Compound	Space group	Theory	Pt spin moment magnitude (with SOC) [μB]	Total spin magnetic moment with spin-orbit coupling [μB per formula unit]
KPtTeO6	No. 149	r²SCAN	0.28	0.92